DFT results

Crystal  Space group  Theory  Remark  Result
MnFe7  Cmmm  SevenNet-l3i5 (machine-learned potential)  -  unit-cell volume (16 atoms) 180.9 Å³
CaLa2Hg3  P4/mmm  DFT-LDA  -  unit cell volume (Z = 1) 159.0 Å³
Mg2Si2P3Bi  C2  r²SCAN  -  volume of the conventional unit cell 372.2 Å³; number of atoms in the cell 16
MgRuGa  Cmcm  r²SCAN+SOC  -  unit cell volume (Z = 4) 188.5 Å³; volume per atom 15.71 Å³
AuCu3-type LaPd3  -  GGA-PBE  -  conventional cell volume 76.04 Å³; number of atoms in the cell 4; volume per atom 19.01 Å³
In5AlSb3As3  P3m1  HSE  -  conventional cell volume (12 atoms) 368.8 Å³
ZrNbGaC  P-6m2  HSE  -  volume of the unit cell 123.4 Å³; number of formula units Z 2; volume per atom 15.42 Å³
PdCd  P4/mmm  r²SCAN  -  unit-cell volume (Z = 1) 33.80 Å³; volume per atom 16.90 Å³
SrLaAg2Ga2  P-3m1  r²SCAN  -  cell volume V 150.9 Å³; number of formula units Z 1; volume per atom 25.15 Å³
Cu2FeGeSe4  Pmn2_1  GGA-PBEsol  not the ground state  unit cell volume (16 atoms) 337.7 Å³
LaCuOSe  P4/nmm  BLYP  -  volume of the unit cell (8 atoms) 157.0 Å³
Rb2Hg(SeO3)2  R-3m  r²SCAN  -  unit cell volume (hexagonal axes) 579.8 Å³; number of atoms in the cell 33